r2SCAN+rVV10 predicts that Rb2SBr6 (Fm-3m) has a volume of 30.6 Å³ per atom.

r2SCAN meta-GGA gives Sr2Ni3 (P-3m1) a largest atomic moment of 0.42 μB, a magnetisation of 0.06 T, a size of the spin polarisation at Fermi level of 35 % and a lead of parallel spins over the best other order of 3.3 meV per magnetic atom.